SmPd2Ga(101) slab (Pnma, no. 62) | r²SCAN (remark: on (101), next to Pd and Sm) | r2SCAN energy of H<sub>2</sub>S fragments coadsorbed on neighboring sites -2.05 eV